Calculated properties

r²SCAN+U predicts that Ac2AlTiO6 in I4/mmm has a FM stabilisation energy against the most favourable competing order of -10 meV per magnetic atom.
r2SCAN predicts that NbMn2Co4Si in P4/mmm has a FM stabilisation energy against the most favourable competing order of 127 meV per magnetic atom.
r2SCAN gives ReMnSi in Pnma a FM stabilisation energy against the most favourable competing order of -124 meV per magnetic atom.
r²SCAN+U gives K3Cu2Mn2F12 in P2 a FM stabilisation energy against the most favourable competing order of 32 meV per magnetic atom.
r²SCAN+U predicts that K4MgCr2F11 in C2/c has a FM stabilisation energy against the most favourable competing order of -2 meV per magnetic atom.
r²SCAN+rVV10 gives CrSI in P4_2/mmc a FM stabilisation energy against the most favourable competing order of 6 meV per magnetic atom.
r²SCAN+rVV10 gives BaFeON in Cmcm a FM stabilisation energy against the most favourable competing order of -703 meV per magnetic atom.
PBE gives MnH2BO3(OH) in P21 a FM stabilisation energy against the most favourable competing order of -186 meV per magnetic atom.
r2SCAN predicts that Fe2CrVO6 in R3 has a FM stabilisation energy against the most favourable competing order of -214 meV per magnetic atom.
r²SCAN+rVV10 gives CsReBr2Cl2 in C2/c a FM stabilisation energy against the most favourable competing order of -97 meV per magnetic atom.
r²SCAN+U gives Fe2V4O13 (iron tetrapolyvanadate) in P2/m a FM stabilisation energy against the most favourable competing order of -176 meV per magnetic atom.
r2SCAN predicts that 2H-BaCoO3 in P63/mmc (remark: the magnetic order is undecided) has a FM stabilisation energy against the most favourable competing order of 3 meV per magnetic atom.